Calculated properties

Q: What does r2SCANh give for Cs3In2I7 [C2/m]?
A: The calculated lowest direct bandgap is 2.65 eV, the bandgap calculated with spin–orbit coupling (SOC) is 2.49 eV, the calculated density is 3.63 g/cm³ and the decomposition energy (negative if stable) is 56 meV/atom.

Task: estimate the r2SCAN result for NiZr₂Se₄ [Cm].
Answer: plasma frequency 0.36 eV, rms electron group velocity at EF 1.98 ×10⁵ m/s, electrical resistivity times electron MFP 803 ×10⁻¹⁶ Ω m², minimum unscreened plasma frequency 0.26 eV, plasma frequency along the direction where it is highest 0.41 eV and best-axis ρλ 654 ×10⁻¹⁶ Ω m²

Q: What does AM05+SOC give for MnHg3Se4 [P-43m] (-0.5% biaxial strain in the (111) plane)?
A: The density of states within about 0.2 eV of the Fermi energy is 0.051 states/eV per atom, the largest on-site spin moment is 4.124 μB and the maximum absolute m_orb over all atomic sites is 0.014 μB.

Q: What does r2SCAN give for MgNiSi [P4/nmm]?
A: The Ni quadrupolar coupling constant CQ (absolute value) is 1.78 MHz, the max. NQR freq. (Ni) is 0.888 MHz, the electric field gradient (EFG) Vzz at silicon nuclei is -0.21 ×10²¹ V/m² and the quadrupole asymmetry parameter for silicon is 0.00.

In the lab, NaSbSe2 (β, NaCl type, high-temperature modification, Fm-3m) shows a density of 4.73 g/cm³ (X-ray density).
Q: What does r2SCAN+rVV10 give for NaSbSe₂ [C2/c]?
A: The energy above the ground-state hull is 0.0 meV/atom, the cohesive energy (E_coh) is 3.08 eV per atom, the calculated density is 4.76 g/cm³ and the formation energy E_f calculated with spin–orbit coupling (SOC) is -0.746 eV per atom.

Q: What does r2SCAN give for a neutral Am vacancy in Eu4AmO(BO3)3 [Cm] (Am-rich)?
A: The E_f (unrelaxed) is 5.28 eV.

Q: What does r2SCAN+rVV10 give for KMn₂HTe₂ [Pmmn]?
A: The largest atom-resolved magnetic moment is 3.49 μB, the saturation magnetization is 0.00 T and the min(E_non-FM) − EFM is -174 meV per magnetic atom.

Task: estimate the BEEF-vdW result for Al₂SeSH₂ [P1].
Answer: bulk modulus K 16 GPa

Q: What does r2SCAN give for TbHI2 [R3m] (remark: 4f moments left out)?
A: The net magnetic moment μ is 0.00 μB per atom.

Q: What does RPA@r2SCAN give for HfTa₃C₂N₂ [P3m1]?
A: The ΔEf is -0.72 eV per atom.

Task: estimate the PBEsol result for the (100) surface of Pt6Ni2Al [C2/m] (8.1 Å film).
Answer: calculated band-gap energy 0.00 eV

Q: What does r2SCAN+rVV10 with HSE06 band edges give for Rh(111)/single-layer PtTe₂ (remark: the sheet didn't stay whole; this method failed a lab check: a barrier's change between two contacts, against spectra)?
A: The φBn is 1.06 eV and the φBp is -0.411 eV.

Q: What does r2SCAN+U give for BaCoOsO₆ [P312] (at T = 600 K)?
A: The κL along a in a single 100 nm grain is 2.8 W/m·K, the phonon thermal conductivity in the b direction inside one 100 nm grain is 2.8 W/m·K and the κL along c in a single 100 nm grain is 1.3 W/m·K.

Task: estimate the r2SCAN result for Cd₂RhNpO₈ [Cmmm].
Answer: m*h,a 1.4 m₀, b-axis hole effective mass 1.7 m₀ and hole eff. mass (c direction) 2.2 m₀

Q: What does r2SCAN give for ScMgAg₄ [C2/m]?
A: The perceptual lightness L* is 76, the a* (CIELAB colour) is 5, the CIE 1976 b* coordinate is 1 and the colour coordinate C* (CIELAB) is 5.

Task: estimate the r2SCAN result for SrAu₃Ga [P6₃/mmc].
Answer: perceptual lightness L* 82, a* (CIELAB colour) -1, CIE 1976 b* coordinate -3 and colour coordinate C* (CIELAB) 3